Calculated properties

BaNi3P7 [R3m] / r2SCAN / M_tot: 0.00 μB per formula unit
ZrCrH8 [I-4] / r2SCAN / magnetic moment per formula unit: 0.00 μB
MoFeO4 [P-421m] / r²SCAN+U / net magnetic moment: 0.00 μB per formula unit
TaV2O6 [P42/mnm] / r²SCAN+U / total magnetic moment: 3.00 μB per formula unit
BaAg2F4 [Pnma] / r2SCAN / net magnetic moment: 0.00 μB/formula unit
Zn3Mg12GeSe16 [I-43m] / HSEsol / net magnetic moment: 0.00 μB/formula unit
Na2TiN2 [Ibam] / r2SCAN / magnetic moment per formula unit: 0.00 μB
Cs3OI [P63/mmc] / r²SCAN+rVV10 / total magnetic moment per formula unit: 0.00 μB
PuAgBa2O6 [C2/m] / r2SCAN / magnetic moment: 0.00 μB/formula unit
Mn2IrFe [Fm-3m] / WC (remark: another spin order may be lower) / magnetic moment: 7.03 μB per formula unit
InTiCo2 [P63/mmc] / r2SCAN / magnetic moment: 0.00 μB per formula unit
MnNbGe [Pnma] / r2SCAN / total magnetic moment: 2.33 μB/formula unit
V3RbF10 [Pmma] / PBE+U / total magnetic moment: 0.00 μB per formula unit
Zn5HgTl4Te8 [C2] / r2SCAN / magnetic moment: 0.00 μB/formula unit
Li2NiN [P6/mmm] / PBEsol / magnetic moment: 0.00 μB/formula unit
MnLiSb [P4/nmm] / r²SCAN+rVV10 / net moment: 0.00 μB/formula unit